First-principles data

strontium thorium hydride (Sr2ThH8) in No. 71; r2SCAN meta-GGA; minimum H–H interatomic distance 2.22 angstrom; first-neighbor distance r(Th–H) 2.31 angstrom; first-neighbor distance r(Sr–H) 2.41 angstrom
LiTl2VBr6 in P-1; r²SCAN+U+rVV10; first-neighbor distance r(V–Br) 2.54 angstrom; first-neighbor distance r(Li–Br) 2.62 angstrom; first-neighbor distance r(Tl–Br) 3.32 angstrom
barium strontium arsenide (Ba2SrAs4) in No. 43; r²SCAN+rVV10; minimum As–As interatomic distance 2.47 angstrom; first-neighbor distance r(Sr–As) 3.14 angstrom; first-neighbor distance r(Ba–As) 3.32 angstrom
C24H30B2N2O2 in No. 2; r²SCAN+rVV10; first-neighbor distance r(C–H) 1.08 angstrom; first-neighbor distance r(C–O) 1.33 angstrom; first-neighbor distance r(C–N) 1.34 angstrom; minimum C–C interatomic distance 1.38 angstrom; first-neighbor distance r(B–O) 1.50 angstrom
lanthanum silver zinc fluoride (LaAg2ZnF8) in No. 2; r2SCAN meta-GGA; first-neighbor distance r(Zn–F) 1.95 angstrom; first-neighbor distance r(Ag–F) 2.18 angstrom; first-neighbor distance r(La–F) 2.38 angstrom
cerium copper silicide (CeCu2Si2) in No. 139; r2SCAN meta-GGA; first-neighbor distance r(Cu–Si) 2.40 angstrom; first-neighbor distance r(Ce–Si) 3.12 angstrom
Sr2CuAu4Ge3 in P-4m2; r2SCAN meta-GGA; first-neighbor distance r(Au–Ge) 2.55 angstrom; first-neighbor distance r(Cu–Au) 2.58 angstrom; first-neighbor distance r(Sr–Cu) 3.41 angstrom
zirconium molybdenum germanide (Zr2MoGe2) in No. 127; r2SCAN meta-GGA; minimum Ge–Ge interatomic distance 2.54 angstrom; first-neighbor distance r(Mo–Ge) 2.67 angstrom; first-neighbor distance r(Zr–Ge) 2.69 angstrom
BaCaBiAmO6 in No. 2; r2SCAN meta-GGA; first-neighbor distance r(Am–O) 2.10 angstrom; first-neighbor distance r(Bi–O) 2.27 angstrom; first-neighbor distance r(Ca–O) 2.34 angstrom; first-neighbor distance r(Ba–O) 2.65 angstrom
strontium copper zinc germanide (Sr2CuZn4Ge3) in No. 115; r2SCAN meta-GGA; first-neighbor distance r(Cu–Zn) 2.53 angstrom; first-neighbor distance r(Zn–Ge) 2.53 angstrom; first-neighbor distance r(Sr–Ge) 3.26 angstrom
titanium oxide (Ti3O4) in No. 42; r²SCAN+U; first-neighbor distance r(Ti–O) 2.06 angstrom
Th6RuSn2 in P-62m; r2SCAN meta-GGA; first-neighbor distance r(Th–Ru) 2.91 angstrom; first-neighbor distance r(Th–Sn) 3.31 angstrom
potassium lead indium bromide (K3PbIn3Br8) in No. 166; r²SCAN+rVV10; first-neighbor distance r(Pb–Br) 3.05 angstrom; first-neighbor distance r(K–Br) 3.25 angstrom; first-neighbor distance r(In–Br) 3.30 angstrom
Zn2Ga3Al2 in Immm; r2SCAN meta-GGA; first-neighbor distance r(Zn–Ga) 2.58 angstrom; first-neighbor distance r(Ga–Al) 2.65 angstrom
LuBr3 in C2/m; r²SCAN+rVV10; first-neighbor distance r(Lu–Br) 2.74 angstrom
barium gold tin arsenide (BaAuSn2As) in No. 63; r²SCAN+rVV10; first-neighbor distance r(Sn–As) 2.70 angstrom; first-neighbor distance r(Au–Sn) 2.87 angstrom; first-neighbor distance r(Ba–As) 3.24 angstrom
intermetallic Pd3AuAl4 in No. 146; r2SCAN meta-GGA; first-neighbor distance r(Pd–Al) 2.57 angstrom; first-neighbor distance r(Au–Al) 2.63 angstrom
CaYPtCu in Amm2; r2SCAN meta-GGA; first-neighbor distance r(Pt–Cu) 2.62 angstrom; first-neighbor distance r(Y–Pt) 2.96 angstrom; first-neighbor distance r(Ca–Cu) 3.00 angstrom
strontium cobalt oxide (Sr3CoO5) in No. 140; r²SCAN+U; first-neighbor distance r(Co–O) 1.78 angstrom; first-neighbor distance r(Sr–O) 2.45 angstrom
intermetallic ScZr4Ru in No. 12; r2SCAN meta-GGA; first-neighbor distance r(Zr–Ru) 2.62 angstrom; first-neighbor distance r(Sc–Ru) 3.03 angstrom
Sc2(SeO3)2(SeO4) in P21/c; r2SCAN meta-GGA; first-neighbor distance r(Se–O) 1.63 angstrom; first-neighbor distance r(Sc–O) 2.04 angstrom
intermetallic Ba2AuSn3 in No. 69; r2SCAN meta-GGA; first-neighbor distance r(Au–Sn) 2.69 angstrom; first-neighbor distance r(Ba–Sn) 3.73 angstrom
ordered AgGa0.5Al0.5Se2 in No. 82; r²SCAN+rVV10; first-neighbor distance r(Al–Se) 2.39 angstrom; first-neighbor distance r(Ga–Se) 2.41 angstrom; first-neighbor distance r(Ag–Se) 2.64 angstrom
LaSe2F in No. 12; r2SCAN meta-GGA; minimum Se–Se interatomic distance 2.39 angstrom; first-neighbor distance r(La–F) 2.44 angstrom
calcium nickel aluminum phosphide (Ca2Ni7AlP3) in No. 119; r2SCAN meta-GGA; first-neighbor distance r(Ni–P) 2.18 angstrom; first-neighbor distance r(Ni–Al) 2.46 angstrom; minimum Ni–Ni interatomic distance 2.46 angstrom; first-neighbor distance r(Ca–P) 2.88 angstrom
C17H13ClFNO3 in No. 2; r²SCAN+rVV10; first-neighbor distance r(C–H) 1.07 angstrom; minimum C–C interatomic distance 1.20 angstrom; first-neighbor distance r(C–O) 1.21 angstrom; first-neighbor distance r(C–F) 1.35 angstrom; first-neighbor distance r(C–N) 1.41 angstrom; first-neighbor distance r(C–Cl) 1.73 angstrom
BaReH9 in P63/mmc; r2SCAN meta-GGA; first-neighbor distance r(Re–H) 1.66 angstrom; first-neighbor distance r(Ba–H) 2.77 angstrom
sodium lithium technetium oxide (Na3LiTcO5) in No. 2; r2SCAN meta-GGA; first-neighbor distance r(Tc–O) 1.84 angstrom; first-neighbor distance r(Li–O) 1.99 angstrom; first-neighbor distance r(Na–O) 2.23 angstrom
Sc6Se5 in C2/m; r2SCAN meta-GGA; first-neighbor distance r(Sc–Se) 2.68 angstrom
lithium manganese bromide (Li2MnBr5) in No. 8; r²SCAN+U+rVV10; first-neighbor distance r(Mn–Br) 2.46 angstrom; first-neighbor distance r(Li–Br) 2.58 angstrom
Tl2B12H12 in Fm-3; r2SCAN meta-GGA; first-neighbor distance r(B–H) 1.20 angstrom; first-neighbor distance r(Tl–H) 2.93 angstrom
bodieite (Bi2(SO4)(TeO3)2); r2SCAN meta-GGA; first-neighbor distance r(S–O) 1.48 angstrom; first-neighbor distance r(Te–O) 1.87 angstrom; first-neighbor distance r(Bi–O) 2.22 angstrom